Formula	Symmetry	Case	Method	Minimum of the magnetic-ion character at the VBM and at the CBM (DMFT, 0 if gapless or if the gap is set by a wide band) [%]
tetragonal O7 Ta2 Tc1	I-4m2, tetragonal	double counting: following, bands: r2scan, kelvin: 600	r2SCAN+DMFT at 600 K	71
monoclinic Al9 Co2	P2_1/c, monoclinic	-	r2SCAN+DMFT at 600 K with a fixed double counting	0.00
tetragonal Co4 Ga3	I4/mmm, tetragonal	double counting: fixed, bands: pbesol, kelvin: 600	PBEsol+DMFT at 600 K with a fixed double counting	0.00
filled skutterudite CaFe4As12	-	double counting: fixed, bands: r2scan, kelvin: 600	r2SCAN+DMFT at 600 K with a fixed double counting	0.00